formula  space group  case  functional  ordering energy by a learned potential [meV per atom]
Y2SiI  P63/mmc, hexagonal  pair: I Si  a learned potential, in random cells that it relaxed and DFT didn't  182
CuNiO2  I41/amd, tetragonal  pair: Cu Ni  a learned potential, in random cells that it relaxed and DFT didn't  39